Calculated properties

tungsten trioxide (WO3) in P-42_1m, No. 113
functional: PBE
cell volume V (Z = 4): 229.6 Å³

Ba-Ag-Zn compound BaAg4Zn in P-6m2, No. 187
functional: MACE-MPA-0 (machine-learned potential)
cell volume V: 139.3 Å³
number of atoms in the cell: 6

Cr4CP3 in C2, No. 5
functional: r²SCAN
cell volume V: 352.3 Å³
number of atoms in the cell: 32
volume per atom: 11.01 Å³

Rh-Pd-Au-Be compound RhPd2AuBe2 in P4/mmm, No. 123
functional: PBEsol
cell volume V (6 atoms): 74.16 Å³

Li2BiSbO6 in P4/m
functional: MACE-MPA-0 (machine-learned potential)
cell volume V (Z = 1): 124.5 Å³

strontium manganese rhenium oxide Sr3Mn2Re2O12 in P2_1, No. 4
functional: r²SCAN+U
cell volume V (38 atoms): 505.4 Å³

Pd5CuAg4 in P4/mmm
functional: r²SCAN
cell volume V (10 atoms): 155.1 Å³

Sc3Cu2Zn9 in Immm
functional: r²SCAN
cell volume V: 435.4 Å³
number of atoms in the cell: 28

lithium metathioborate (LiBS2) in I-42d, No. 122
functional: r²SCAN
cell volume V: 236.2 Å³
number of formula units Z: 4

chromium telluride Cr3Te4 in P-3m1, No. 164
functional: r²SCAN+rVV10
cell volume V (Z = 1): 173.0 Å³
volume per atom: 24.71 Å³

Y2GeAs2 in P3m1, No. 156
functional: r²SCAN
cell volume V: 245.9 Å³
number of atoms in the cell: 10

ZnPb3STe2Se in Pm, No. 6
functional: LDA
cell volume V (8 atoms): 226.7 Å³
volume per atom: 28.34 Å³

copper gallium aluminum sulfide Cu2GaAlS4 in I-4, No. 82
functional: r²SCAN
cell volume V: 295.5 Å³
number of formula units Z: 2

ZnHg2SeTe2 in P3m1, No. 156
functional: LDA
cell volume V (Z = 1): 173.5 Å³

Re-Os compound Re7Os in P-6m2, No. 187
functional: LDA
cell volume V: 113.2 Å³
number of atoms in the cell: 8
volume per atom: 14.14 Å³

calcium nickel oxide CaNiO2 in P4/mmm, No. 123
functional: TPSS
cell volume V: 45.70 Å³
number of formula units Z: 1

Hf-Cu-Sn compound HfCu4Sn in F-43m, No. 216
functional: r²SCAN
cell volume V: 349.9 Å³
number of formula units Z: 4
volume per atom: 14.58 Å³

BiGaN2 in R-3m
functional: PBEsol
cell volume V (hexagonal axes): 154.6 Å³
number of formula units Z: 3
volume per atom: 12.88 Å³

gold tin antimonide Au4SnSb in P4/mmm, No. 123
functional: PBEsol
cell volume V: 117.5 Å³
number of atoms in the cell: 6
volume per atom: 19.58 Å³

trigonal magnesium arsenide
functional: PBEsol
cell volume V: 105.1 Å³
number of atoms in the cell: 5
volume per atom: 21.02 Å³

aluminum gallium arsenide AlGaAs2 in P1, No. 1
functional: GFN1-xTB (tight binding)
cell volume V: 182.4 Å³
number of formula units Z: 2

Ir-Zn-Al-Ga compound Ir6Zn3AlGa2 in Cmmm, No. 65
functional: SevenNet-0 (machine-learned potential)
cell volume V: 340.2 Å³
number of atoms in the cell: 24

HfLuSbO6 in P-31c, No. 163
functional: r²SCANh
cell volume V (18 atoms): 221.4 Å³
volume per atom: 12.30 Å³

Ti6BSi2 in P-62m, No. 189
functional: PBE
cell volume V (9 atoms): 132.3 Å³
volume per atom: 14.70 Å³